Calculated properties

When Ca2MgPt2 (space group Immm) is calculated with DFT-r2SCAN, the TCR at 300 K is 0.35 % per K, the resistivity ρ at T = 77 K is 1.7 uOhm cm, the ρ_wire (8 nm, 300 K, best of three axes) is 19 uOhm cm, the current-weighted carrier mean free path ℓ (300 K) is 17 nm, the Drude momentum relaxation time at 300 K is 20 fs and the κe (Wiedemann–Franz, 300 K) is 78 W/(m K). We ran PBEsol+SOC on BaCuIn2Sn (space group I4mm) and found that its TCR at 300 K is 0.34 % per K, its resistivity ρ at T = 77 K is 4.3 uOhm cm, its ρ_wire (8 nm, 300 K, best of three axes) is 36 uOhm cm, its current-weighted carrier mean free path ℓ (300 K) is 9.1 nm, its Drude momentum relaxation time at 300 K is 11 fs and its κe (Wiedemann–Franz, 300 K) is 35 W/(m K). We ran DFT-r2SCAN on LiN (space group Immm) and found that its TCR at 300 K is 0.45 % per K, its resistivity ρ at T = 77 K is 1.4 uOhm cm, its ρ_wire (8 nm, 300 K, best of three axes) is 15 uOhm cm, its current-weighted carrier mean free path ℓ (300 K) is 8.7 nm, its Drude momentum relaxation time at 300 K is 15 fs and its κe (Wiedemann–Franz, 300 K) is 33 W/(m K). We ran DFT-r2SCAN on LaIrSi (space group P213) and found that its TCR at 300 K is 0.36 % per K, its resistivity ρ at T = 77 K is 11 uOhm cm, its ρ_wire (8 nm, 300 K, best of three axes) is 89 uOhm cm, its current-weighted carrier mean free path ℓ (300 K) is 6.2 nm, its Drude momentum relaxation time at 300 K is 13 fs and its κe (Wiedemann–Franz, 300 K) is 13 W/(m K). We ran DFT-r2SCAN on BaIn2 (space group Imma) and found that its TCR at 300 K is 0.34 % per K, its resistivity ρ at T = 77 K is 9.5 uOhm cm, its ρ_wire (8 nm, 300 K, best of three axes) is 64 uOhm cm, its current-weighted carrier mean free path ℓ (300 K) is 14 nm, its Drude momentum relaxation time at 300 K is 23 fs and its κe (Wiedemann–Franz, 300 K) is 16 W/(m K). We ran DFT-r2SCAN on G-phase Al16Ni7Ti6 and found that its TCR at 300 K is 0.38 % per K, its resistivity ρ at T = 77 K is 9.1 uOhm cm, its ρ_wire (8 nm, 300 K, best of three axes) is 110 uOhm cm, its current-weighted carrier mean free path ℓ (300 K) is 6.5 nm, its Drude momentum relaxation time at 300 K is 14 fs and its κe (Wiedemann–Franz, 300 K) is 12 W/(m K). We ran DFT-r2SCAN on MgNb3S6 (space group P6322) and found that its TCR at 300 K is 0.39 % per K, its resistivity ρ at T = 77 K is 9.3 uOhm cm, its ρ_wire (8 nm, 300 K, best of three axes) is 86 uOhm cm, its current-weighted carrier mean free path ℓ (300 K) is 4.4 nm, its Drude momentum relaxation time at 300 K is 10 fs and its κe (Wiedemann–Franz, 300 K) is 9.2 W/(m K). When CGaV3 (space group Cmcm) is calculated with DFT-r2SCAN, the TCR at 300 K is 0.39 % per K, the resistivity ρ at T = 77 K is 8.3 uOhm cm, the ρ_wire (8 nm, 300 K, best of three axes) is 70 uOhm cm, the current-weighted carrier mean free path ℓ (300 K) is 2.7 nm, the Drude momentum relaxation time at 300 K is 9.2 fs and the κe (Wiedemann–Franz, 300 K) is 10 W/(m K). We ran DFT-r2SCAN on As2PSSc4 (space group P2/m) and found that its TCR at 300 K is 0.40 % per K, its resistivity ρ at T = 77 K is 1.4 uOhm cm, its ρ_wire (8 nm, 300 K, best of three axes) is 44 uOhm cm, its current-weighted carrier mean free path ℓ (300 K) is 14 nm, its Drude momentum relaxation time at 300 K is 20 fs and its κe (Wiedemann–Franz, 300 K) is 47 W/(m K). We ran DFT-r2SCAN on TaW (space group P21/m) and found that its TCR at 300 K is 0.36 % per K, its resistivity ρ at T = 77 K is 1.3 uOhm cm, its ρ_wire (8 nm, 300 K, best of three axes) is 15 uOhm cm, its current-weighted carrier mean free path ℓ (300 K) is 9.5 nm, its Drude momentum relaxation time at 300 K is 11 fs and its κe (Wiedemann–Franz, 300 K) is 87 W/(m K). When AlAuCa (space group Pnma) is calculated with DFT-r2SCAN, the TCR at 300 K is 0.36 % per K, the resistivity ρ at T = 77 K is 3.1 uOhm cm, the ρ_wire (8 nm, 300 K, best of three axes) is 31 uOhm cm, the current-weighted carrier mean free path ℓ (300 K) is 11 nm, the Drude momentum relaxation time at 300 K is 16 fs and the κe (Wiedemann–Franz, 300 K) is 38 W/(m K). When GeIrLa (space group I41md) is calculated with PBEsol+SOC, the TCR at 300 K is 0.34 % per K, the resistivity ρ at T = 77 K is 24 uOhm cm, the ρ_wire (8 nm, 300 K, best of three axes) is 120 uOhm cm, the current-weighted carrier mean free path ℓ (300 K) is 3.1 nm, the Drude momentum relaxation time at 300 K is 8.3 fs and the κe (Wiedemann–Franz, 300 K) is 6.4 W/(m K). When CrB-type CoTh is calculated with PBEsol+SOC, the TCR at 300 K is 0.35 % per K, the resistivity ρ at T = 77 K is 3.6 uOhm cm, the ρ_wire (8 nm, 300 K, best of three axes) is 24 uOhm cm, the current-weighted carrier mean free path ℓ (300 K) is 6.5 nm, the Drude momentum relaxation time at 300 K is 11 fs and the κe (Wiedemann–Franz, 300 K) is 40 W/(m K). We ran DFT-r2SCAN on AgCu2Pd3 (space group P4/mmm) and found that its TCR at 300 K is 0.35 % per K, its resistivity ρ at T = 77 K is 0.73 uOhm cm, its ρ_wire (8 nm, 300 K, best of three axes) is 17 uOhm cm, its current-weighted carrier mean free path ℓ (300 K) is 32 nm, its Drude momentum relaxation time at 300 K is 33 fs and its κe (Wiedemann–Franz, 300 K) is 190 W/(m K). We ran DFT-r2SCAN on ErNiGa (space group Pnma) and found that its TCR at 300 K is 0.35 % per K, its resistivity ρ at T = 77 K is 8.5 uOhm cm, its ρ_wire (8 nm, 300 K, best of three axes) is 46 uOhm cm, its current-weighted carrier mean free path ℓ (300 K) is 4.0 nm, its Drude momentum relaxation time at 300 K is 8.4 fs and its κe (Wiedemann–Franz, 300 K) is 17 W/(m K). When NiAs-type PdSb is calculated with PBEsol+SOC, the TCR at 300 K is 0.34 % per K, the resistivity ρ at T = 77 K is 3.2 uOhm cm, the ρ_wire (8 nm, 300 K, best of three axes) is 29 uOhm cm, the current-weighted carrier mean free path ℓ (300 K) is 7.4 nm, the Drude momentum relaxation time at 300 K is 7.5 fs and the κe (Wiedemann–Franz, 300 K) is 48 W/(m K).